HSE06 run on Ba₂MgO₉SrTa₂ (P3̄m1, no. 164) finished: computed least direct gap = 5.03 eV
r²SCAN+SOC run on GeMgS₄Zn (I4̄, no. 82), under uniaxial strain of +2.4% in the [110] direction finished: energy relative to the unstrained cell = 2.517 meV/atom, uniaxial stress, positive in tension = 1.521 GPa
LDA run on As₂Ba₃OZn (P4/mmm, no. 123), at p = 0.5 GPa finished: mean electron effective mass = 0.28 m_e
r2SCAN run on GaHf₂Mn₃ (P6₃/mmc, no. 194) finished: volume = 16.4 Å³/atom
r2SCAN run on Fe₄GeMo₄Si₃ (Pmn2₁, no. 31) finished: largest atomic moment = 2.52 μB, magnetisation = 0.00 T, size of the spin polarisation at Fermi level = 0.00 %, lead of parallel spins over the best other order = -23 meV per magnetic atom
GW (G0W0@r²SCAN) run on 2H-CuO₂Y, (0001) in-plane biaxial strain of -3% finished: onset of strong absorption (10 per μm) = 3.784 eV, reflectance at 589 nm = 13.87 %, refractive index at 589 nm = 2.187, extinction coefficient at 589 nm = 0.000, refractive index at 193 nm = 1.806, extinction coefficient at 193 nm = 0.382
r2SCAN run on Bi₂Ca₄O₉ (P3̄c1, no. 165) finished: bulk over shear modulus = 2.19, longitudinal sound speed = 5.66 km/s, transverse sound speed = 3.02 km/s, mean sound speed = 3.37 km/s, Debye temperature = 412 K, minimum lattice thermal conductivity = 1.1 W/(m K)
r2SCAN run on TiAsTe (Immm) finished: absorption of a small sphere in water (400 to 700 nm) = 9.7 μm²/μm³, absorption of a small sphere in water (700 to 1350 nm) = 3.7 μm²/μm³
HSE06 run on BFN (Fm3̄m, no. 225) finished: computed least direct gap = 3.37 eV
HSE06 run on InGaZnO4 (P2/m), N on O's site next to a vacancy of Ga, an ordered alloy finished: net spin moment (charge -3) = 1 μB
PBEsol run on pyrite-type PbO2 (Pa-3), +3% uniaxial strain along [111] finished: energy relative to the unstrained cell = 6.243 meV/atom, uniaxial stress, positive in tension = 5.338 GPa
HSE06 run on diamond (carbon), oxygen substitutional finished: net spin moment (charge +2) = 0 μB, net spin moment (charge +1) = 1 μB, net spin moment (charge -1) = 1 μB, net spin moment (charge -2) = 0 μB
r²SCAN+rVV10 run on Bi₂SbSe₄ (C2/m, no. 12) finished: states at the Fermi level per eV per atom of its element (Bi 6s) = 0.007, states at the Fermi level per eV per atom of its element (Bi 6p) = 0.33, states at the Fermi level per eV per atom of its element (Sb 5s) = 0.007, states at the Fermi level per eV per atom of its element (Sb 5p) = 0.70, states at the Fermi level per eV per atom of its element (Se 4p) = 0.089
r2SCAN run on F₅GaPd (Immm, no. 71) finished: formation energy = -2.21 eV/atom
r2SCAN run on MoSi2-type Au2Al (I4/mmm), (101) surface, ending in half a plane of Al over Au finished: tensile surface stress averaged over directions = 0.5 N/m
rev-vdW-DF2 run on Ta2Sn3S6Se4 (P3m1), at 0.5 GPa finished: volume = 22.3 Å³/atom
r2SCAN run on B₃CoTa (Cmcm, no. 63) finished: resistivity times mean free path along worst axis = 21.3 ×10⁻¹⁶ Ω m²
r²SCAN with HSE06 band edges run on zircon-type ScAsO4 (I41/amd), Zr on Sc's site, in the growth that favours it most (remark: further charges may be stable) finished: formation energy with Fermi level at valence band top (charge +1) = -3.28 eV
r2SCAN run on ZnCr2O7 (P21) (remark: elastically unstable) finished: elastic constant (C11) = 54.9 GPa, elastic constant (C12) = 6.2 GPa, elastic constant (C13) = 20.6 GPa, elastic constant (C22) = 8.3 GPa, elastic constant (C23) = 3.7 GPa, elastic constant (C33) = 27.2 GPa
r2SCAN run on Al₅La (P6/mmm, no. 191) finished: interband ε2 (3 eV) = 16, interband ε2 (5 eV) = 6.1
r2SCAN run on AlS₄Y₅ (I4/m, no. 87) finished: plasma frequency along a = 3.45 eV, plasma frequency along b = 3.45 eV, plasma frequency along c = 4.28 eV
r²SCAN+rVV10 run on film of B2 ErMg(100) on trigonal HfS₂(0001) (remark: this method failed a lab check: work of separation) finished: work of separation = 2.29 J/m²
r2SCAN run on BaBi₂Sn₂ (R3̄m, no. 166) finished: density = 7.19 g/cm³, energy above competing phases = 73 meV/atom, states at Fermi level = 0.03 per eV per atom
r²SCAN+SOC run on CdCu₂S₃SeSi (Cm, no. 8) (remark: The undoped crystal's own electrons and holes change the coefficient by 10 μV/K or more up to 10¹⁸ per cm³ at 900 K, and the second set's often at heavier doping and lower temperature too. Those values hang on the gap, and on giving electrons and holes the same relaxation time. r2SCAN usually makes a gap too narrow. HSE06 gives these bands a gap of 2.08 eV) finished: undoped Seebeck coefficient (900 K) = -482 μV/K
MACE-MPA-0 (machine-learned potential) run on Al₂In₂PSb₃ (R3m, no. 160) finished: lowest optical phonon at the zone centre (negative if imaginary) = 30.22 cm⁻¹
r2SCAN run on Ta2PtC (R-3m) finished: field gradient's asymmetry (Ta) = 0.00, field gradient Vzz (C) = 0.19 ×10²¹ V/m², field gradient's asymmetry (C) = 0.00
r²SCAN+SOC run on O₅Pb₂W (C2/m, no. 12), electron carriers finished: Seebeck coefficient at 300 K (doping 1e+18 per cm³) = -537 μV/K, Seebeck coefficient at 300 K (doping 1e+19 per cm³) = -340 μV/K, Seebeck coefficient at 300 K (doping 1e+20 per cm³) = -152 μV/K, Seebeck coefficient at 300 K (doping 1e+21 per cm³) = -30 μV/K
r²SCAN+D3(BJ) run on SeTe₂ (R3m, no. 160), freestanding sheet, 1-layer-thick film finished: mean electron effective mass = 0.11 m_e
HSE06 run on Ca₂HgRh₂ (Immm, no. 71), cell parameters taken from Ca₂Rh₂Zn finished: computed band gap = 0.00 eV
PBEsol run on AgAu₂Ni₃Pb₂ (Amm2, no. 38) finished: density of states within about 0.2 eV of the Fermi level = 0.725 states/eV per atom
r2SCAN run on YPdTeO6 (P-31c) finished: electrons per atom (filled shells, Te 5p) = 1.2, band centre from the valence band top (filled shells, Te 5p) = -6.95 eV, electrons per atom (filled shells, O 2p) = 5.0, band centre from the valence band top (filled shells, O 2p) = -4.10 eV
r²SCAN+U run on B₂CoO₆Y (C2/c, no. 15) finished: formation energy = -2.64 eV/atom